Simulation summary

Compound, Symmetry, Theory, Remark, Result, observed
Cs2H4Zn, #62, DFT (r2SCAN), -, vibrational contribution to the entropy at 50 K 44.1 J/(mol K); vibrational contribution to the entropy at 100 K 88.2 J/(mol K); vibrational contribution to the entropy at 200 K 146.3 J/(mol K); vibrational contribution to the entropy at 298 K 187.6 J/(mol K); vibrational contribution to the entropy at 600 K 277.9 J/(mol K); vibrational contribution to the entropy at 1000 K 356.3 J/(mol K), -
O24P6Ta3W, #146, r²SCAN+U, -, isochoric heat capacity CV at T = 50 K 92 J/(mol K); isochoric heat capacity CV at T = 100 K 224 J/(mol K); isochoric heat capacity CV at T = 200 K 422 J/(mol K); isochoric heat capacity CV at T = 298 K 544 J/(mol K); isochoric heat capacity CV at T = 600 K 724 J/(mol K); isochoric heat capacity CV at T = 1000 K 796 J/(mol K), -
Ba3Nb2O9Zr, #164, PBEsol+DMFT, -, Sommerfeld coefficient 14.38 mJ/(mol K²), -
YRuZn2, I4/mmm, PBEsol+DMFT, -, Sommerfeld coefficient 3.664 mJ/(mol K²), -
CuNb2O6, #2, DFT (r2SCAN), -, isochoric heat capacity CV at T = 50 K 23.4 J/(mol K); isochoric heat capacity CV at T = 100 K 68.4 J/(mol K); isochoric heat capacity CV at T = 200 K 133.2 J/(mol K); isochoric heat capacity CV at T = 298 K 168.3 J/(mol K); isochoric heat capacity CV at T = 600 K 206.1 J/(mol K); isochoric heat capacity CV at T = 1000 K 216.9 J/(mol K), -
amorphous Hf70Sr19Zr11 oxide, -, r²SCAN+rVV10, a learned potential made the glass, S_vib at T = 300 K 2.61 k_B per atom; vibrational zero-point energy 64.0 meV/atom, -
CCaN2, #166, DFT (r2SCAN), -, isochoric heat capacity CV at T = 50 K 8.8 J/(mol K); isochoric heat capacity CV at T = 100 K 30.0 J/(mol K); isochoric heat capacity CV at T = 200 K 55.6 J/(mol K); isochoric heat capacity CV at T = 298 K 67.6 J/(mol K); isochoric heat capacity CV at T = 600 K 83.2 J/(mol K); isochoric heat capacity CV at T = 1000 K 91.6 J/(mol K), "heat capacity 83.2 J/(mol K) (F5_1, 298 K)"
B2CIr2Np, #139, DFT (r2SCAN), -, energy above the hull (EAH) 0.0 meV/atom; cohesive energy (E_coh) 7.03 eV atom⁻¹; Fermi-level density of states 0.37 per eV per atom; unrenormalized Sommerfeld coefficient γ0 5.28 mJ/(mol K²); crystal density 14.34 g/cm^3; formation energy with SOC -0.573 eV atom⁻¹, -
As3In4Se, #121, r²SCAN+rVV10, -, energy above the hull (EAH) 104 meV/atom; cohesive energy (E_coh) 3.14 eV atom⁻¹; Fermi-level density of states 0.27 per eV per atom; unrenormalized Sommerfeld coefficient γ0 5.04 mJ/(mol K²); crystal density 5.37 g/cm^3, -
Hf3V8W, #156, DFT (r2SCAN), -, energy above the hull (EAH) 33 meV/atom; cohesive energy (E_coh) 5.36 eV atom⁻¹; Fermi-level density of states 1.53 per eV per atom; unrenormalized Sommerfeld coefficient γ0 43.3 mJ/(mol K²); crystal density 10.04 g/cm^3; formation energy with SOC 0.003 eV atom⁻¹, -
LaNi3Rh2, #65, DFT (r2SCAN), -, energy above the hull (EAH) 36 meV/atom; cohesive energy (E_coh) 5.12 eV atom⁻¹; Fermi-level density of states 1.00 per eV per atom; unrenormalized Sommerfeld coefficient γ0 14.16 mJ/(mol K²); crystal density 9.45 g/cm^3, -
Bi4Mg(P2O7)4, P1, DFT (r2SCAN), -, energy above the hull (EAH) 102 meV/atom; cohesive energy (E_coh) 4.94 eV atom⁻¹; Fermi-level density of states 0.21 per eV per atom; unrenormalized Sommerfeld coefficient γ0 20.1 mJ/(mol K²); crystal density 4.28 g/cm^3; formation energy with SOC -2.023 eV atom⁻¹, -
O6RaSnW, #62, "PET-MAD, harmonic, at constant volume, on a structure that the potential relaxed and DFT didn't", -, harmonic heat capacity at 298 K by a learned potential 174.6 J/(mol K), -
Li7O6U, #146, r²SCAN+U, -, isochoric heat capacity CV at T = 50 K 21 J/(mol K); isochoric heat capacity CV at T = 100 K 78 J/(mol K); isochoric heat capacity CV at T = 200 K 195 J/(mol K); isochoric heat capacity CV at T = 298 K 259 J/(mol K); isochoric heat capacity CV at T = 600 K 322 J/(mol K); isochoric heat capacity CV at T = 1000 K 339 J/(mol K), -
SiTbTi, #129, PBEsol+DMFT at 600 K with a fixed double counting, 4f levels left out, magnetic-ion share of the DMFT DOS at the gap edge where that share is smaller (0 if gapless or if a wide band sets the gap) 0.00 %; electronic heat capacity coefficient by DMFT 11.58 mJ/(mol K²), -
Sr8CoFe7O24, Pm-3m, r²SCAN+U, -, energy above the hull (EAH) 11 meV/atom; Fermi-level density of states 0.12 per eV per atom; unrenormalized Sommerfeld coefficient γ0 10.8 mJ/(mol K²); crystal density 5.60 g/cm^3, -